First-principles data

Within r²SCAN, with HSE06's ε∞, YTiRuO6 (yttrium titanium ruthenium oxide) (space group C2/m) is found to have a frequency of the highest optical mode at the Γ point (LO–TO splitting included) of 763 cm⁻¹ and a static birefringence Δn(0) of 2.41.
sarcopside ferrous phosphate (space group P21/c) was studied in r²SCAN+U, with HSE06's ε∞, where its frequency of the highest optical mode at the Γ point (LO–TO splitting included) equals 1148 cm⁻¹ and its reciprocal effective permittivity for polarons (1/ε∞ − 1/ε0) equals 0.194.
Na2LiTiF6 (sodium lithium titanium fluoride) (space group P21/c) was studied in r²SCAN+U, with HSE06's ε∞, where its frequency of the highest optical mode at the Γ point (LO–TO splitting included) equals 623 cm⁻¹ and its static birefringence Δn(0) equals 0.442.